Simulation summary

VZrTiTe₆ in Cm | r2SCAN+rVV10 | average Ti-site bond length (6 nearest neighbors): 2.769 Å